Formula, Space group, Method, Energy above hull (E_hull) [meV atom⁻¹], Cohesive energy [eV/atom], Total DOS at the Fermi energy [per eV per atom], Unrenormalized Sommerfeld coefficient γ0 [mJ/(mol K²)], Density [g/cm³], Formation enthalpy with spin-orbit coupling [eV/atom]
Am2Ta2O7, #227, r2SCAN meta-GGA, 26, 6.82, 0.56, 14.6, 10.63, -3.140